First-principles data

1. IrZr2Ge [P2_1/m]: r2SCAN N(EF) with SOC 0.75 per eV per atom
2. AuBa3N [P2_1/m]: r²SCAN+rVV10 N(EF) with SOC 0.52 per eV per atom
3. VHfCAs [P6_3mc]: r2SCAN N(EF) with SOC 0.18 per eV per atom
4. Al9Ir2Y [I4_1/amd]: r2SCAN N(EF) with SOC 0.36 per eV per atom, cohesive energy including spin-orbit coupling 4.69 eV atom⁻¹
5. PtIrMoV [Pmmm]: r2SCAN N(EF) with SOC 0.52 per eV per atom
6. Sc10In3Te3 [P-62m]: r2SCAN N(EF) with SOC 0.49 per eV per atom
7. SnZn3Rh4 [P4/mmm]: r2SCAN N(EF) with SOC 0.30 per eV per atom
8. Th2C2Se [C2/c]: r2SCAN N(EF) with SOC 0.30 per eV per atom
9. MnNi4Pt4 [I4/mmm]: r2SCAN N(EF) with SOC 0.79 per eV per atom, cohesive energy including spin-orbit coupling 4.90 eV atom⁻¹
10. Bi5Y4La [Immm]: r²SCAN+rVV10 N(EF) with SOC 0.16 per eV per atom
11. Hf4Zn2Al5 [P2/m]: r2SCAN N(EF) with SOC 0.42 per eV per atom, cohesive energy including spin-orbit coupling 4.46 eV atom⁻¹
12. Sn2AlLa2 [Immm]: r2SCAN N(EF) with SOC 0.39 per eV per atom
13. AuPt [Cmmm]: r2SCAN N(EF) with SOC 0.54 per eV per atom
14. Rb2YOsO6 [Fm-3m]: r2SCAN N(EF) with SOC 0.34 per eV per atom, cohesive energy including spin-orbit coupling 5.14 eV atom⁻¹
15. NiLa2Sb [Pnma]: r²SCAN+rVV10 N(EF) with SOC 0.29 per eV per atom
16. CrSbSe2 [R-3m]: r2SCAN N(EF) with SOC 0.17 per eV per atom
17. Sc8Sb3PTe4 [R-3m]: r2SCAN N(EF) with SOC 0.58 per eV per atom
18. Y8Si3AsTe3 [R-3m]: r²SCAN+rVV10 N(EF) with SOC 0.27 per eV per atom
19. Sr2CaSnN [P4/mmm]: r²SCAN+rVV10 N(EF) with SOC 0.55 per eV per atom
20. α-PbO2: r2SCAN N(EF) with SOC 0.02 per eV per atom
21. ZrScTe2 [P4mm]: r²SCAN+rVV10 N(EF) with SOC 0.19 per eV per atom
22. IrCo2Sc6 [Immm]: r2SCAN N(EF) with SOC 0.75 per eV per atom, cohesive energy including spin-orbit coupling 4.80 eV atom⁻¹
23. La2AgSn8 [P4/mmm]: r2SCAN N(EF) with SOC 0.50 per eV per atom
24. Sn5AlMn6Zr [P-6m2]: r2SCAN N(EF) with SOC 0.56 per eV per atom
25. V4Pd3Te16 [C2/m]: r²SCAN+rVV10 N(EF) with SOC 0.38 per eV per atom
26. ReGa5 [Cmce]: r2SCAN N(EF) with SOC 0.21 per eV per atom
27. Sn2Cu9Ca [P4/mbm]: r2SCAN N(EF) with SOC 0.32 per eV per atom
28. Ti3Pd2Sn3 [P-62m]: r2SCAN N(EF) with SOC 0.51 per eV per atom
29. La5BaTe6 [C2/m]: r²SCAN+rVV10 N(EF) with SOC 0.60 per eV per atom
30. AuCaAs [P6_3/mmc]: r2SCAN N(EF) with SOC 0.03 per eV per atom
31. RhHf [Immm]: r2SCAN N(EF) with SOC 0.43 per eV per atom, cohesive energy including spin-orbit coupling 6.58 eV atom⁻¹
32. MoW3 [Cmcm]: r2SCAN N(EF) with SOC 0.39 per eV per atom